{"compound": "Pd₂PbBi", "space_group": "Cm, No. 8", "method": "DFT-r2SCAN", "total magnetic moment [μB/formula unit]": 0.00}
{"compound": "PrAu2Al3", "space_group": "P6/mmm", "method": "DFT-r2SCAN", "remark": "4f moments left out", "total magnetic moment [μB/formula unit]": 0.00}
{"compound": "CuPtF₆", "space_group": "P1̄, No. 2", "method": "HISS", "total magnetic moment [μB/formula unit]": 1.00}
{"compound": "MnFeNi", "space_group": "I4mm, No. 107", "method": "DFT-PBE", "remark": "not the ground state", "total magnetic moment [μB/formula unit]": 3.76}
{"compound": "Fe₅Al₄", "space_group": "I4/mmm, No. 139", "method": "DFT-r2SCAN", "total magnetic moment [μB/formula unit]": 12.44}
{"compound": "Cu₆Sn", "space_group": "R3̄, No. 148", "method": "DFT-r2SCAN", "total magnetic moment [μB/formula unit]": 0.00}
{"compound": "HfVTe₄", "space_group": "P2/m, No. 10", "method": "DFT-r2SCAN", "total magnetic moment [μB/formula unit]": 1.49}
{"compound": "PaRu3B", "space_group": "Pm-3m", "method": "DFT-r2SCAN", "total magnetic moment [μB/formula unit]": 0.00}
{"compound": "NpFe₂Ge₂", "space_group": "I4/mmm, No. 139", "method": "TM", "remark": "another spin order may be lower", "total magnetic moment [μB/formula unit]": 2.94}
{"compound": "Li₄Sm₃Sn₄", "space_group": "Immm, No. 71", "method": "DFT-r2SCAN", "remark": "4f moments left out", "total magnetic moment [μB/formula unit]": 0.00}
{"compound": "Y₂Rh₃AuZn₂", "space_group": "P4/mmm, No. 123", "method": "r2SCAN+rVV10", "total magnetic moment [μB/formula unit]": 0.00}
{"compound": "Tl₂Nb₃Se₆", "space_group": "R32, No. 155", "method": "DFT-r2SCAN", "total magnetic moment [μB/formula unit]": 0.00}
{"compound": "MgNi₂₇Si₂₆", "space_group": "Pm3̄m, No. 221", "method": "DFT-r2SCAN", "total magnetic moment [μB/formula unit]": 0.00}
{"compound": "Nb₂Mn₃Sn", "space_group": "R3̄m, No. 166", "method": "DFT-r2SCAN", "remark": "another spin order may be lower", "total magnetic moment [μB/formula unit]": 5.69}
{"compound": "Ba₈Sb₄O₁₇", "space_group": "Cm, No. 8", "method": "DFT-r2SCAN", "total magnetic moment [μB/formula unit]": 0.00}
{"compound": "MnPdNi₂", "space_group": "P4mm, No. 99", "method": "DFT-r2SCAN", "remark": "another spin order may be lower", "total magnetic moment [μB/formula unit]": 5.77}